Simulation summary

Compound, Space group, Case, Method, Remark, Result
Al1 B3 P4, R3m, -, PET-MAD-S 1.6 (machine-learned potential), -, lowest zone-center optical phonon frequency (negative if imaginary) 108.9 cm⁻¹
Ag1 Au4 Y5, P4/mmm, -, DFT (r2SCAN), -, yttrium 4d density of states at the Fermi energy per eV per yttrium atom 0.65; silver 4d density of states at the Fermi energy per eV per silver atom 0.051; gold 5d density of states at the Fermi energy per eV per gold atom 0.075
Dy1 Se2 Tl1, R-3m, -, r2SCAN+rVV10, -, Vzz at the Tl nucleus -6.29 ×10²¹ V/m²; ηQ(Tl) 0.00; Vzz at the Se nucleus 2.61 ×10²¹ V/m²; ηQ(Se) 0.00
Ta1 W1(001) slab, P4/nmm, "Ta-terminated, with W beneath", DFT (r2SCAN), -, average surface stress (fxx + fyy)/2 (positive in tension) 2.7 N/m
MnGaRuO6, P42nm, -, r2SCAN+U, -, Mn 3d electron count per atom (filled states) 4.8; occupied Mn 3d band center relative to the Fermi level -4.65 eV; Ga 4s electron count per atom (filled states) 0.5; occupied Ga 4s band center relative to the Fermi level -6.80 eV; Ga 4p electron count per atom (filled states) 0.7; occupied Ga 4p band center relative to the Fermi level -4.99 eV
Mo3 Ru1, Pm-3n, 99Ru Mössbauer spectrum, DFT (r2SCAN), -, Ru Mössbauer isomer shift with respect to ruthenium metal 0.16 mm/s; Ru quadrupole coupling constant 0.00 mm/s
cubic sodium fluoride (100) covered by orthorhombic molybdenum diphosphide (010), -, -, r2SCAN+rVV10, this method failed a lab check: work of separation, work of separation 0.24 J m⁻²
Au3 F2 H4 Li3, Cm, -, hybrid DFT (HSE06), -, mean nearest-neighbour (NN) separation for hydrogen 1.608 angstrom; mean nearest-neighbour (NN) separation for fluorine 1.908 angstrom